Within r²SCAN+U, CsCrF₃ [I4/mcm, tetragonal] is found to have a magnetic moment of 0.00 μB per formula unit.

Mn₄FeNiB₄ [C2/m, monoclinic] was studied in WC (remark: another spin order may be lower), where its magnetic moment equals 6.46 μB/formula unit.

DyNiSb [F4̄3m, cubic] was studied in r²SCAN (remark: other calculations of this phase find no net moment), where its net magnetic moment equals 4.97 μB per formula unit.

TiNiSi-type YPdAl was studied in r²SCAN, where its magnetic moment equals 0.00 μB per formula unit.

Within GGA-PBE, RuIr₂B₂ [R3m, rhombohedral] is found to have a total spin moment of 0.00 μB per formula unit.

Ni₃Te [I4/mmm, tetragonal] was studied in r²SCAN+rVV10 (remark: the magnetic order is undecided), where its net moment per formula unit equals 0.00 μB.

Li₃MnAl₃O₇ [R3m, rhombohedral] was studied in HSE, where its magnetic moment equals 0.00 μB/formula unit.

Within r²SCAN+rVV10, B₄O₃N₂ [Fmm2, orthorhombic] is found to have a net magnetic moment of 0.00 μB/formula unit.

Within r²SCAN, LaRuSi₃ [I4mm, tetragonal] is found to have a magnetic moment per formula unit of 0.00 μB.

CuIr₃Ni₂ [P3m1, trigonal] was studied in GGA-PBEsol (remark: another spin order may be lower), where its net moment per formula unit equals 1.45 μB.

Within GGA-PBEsol, LaMnAu₂ [P4/mmm, tetragonal] (remark: another spin order may be lower) is found to have a magnetic moment of 4.11 μB per formula unit.

Within MS2, MnGaSe₂I [P2/m, monoclinic] (remark: not the ground state) is found to have a magnetic moment per formula unit of 4.98 μB.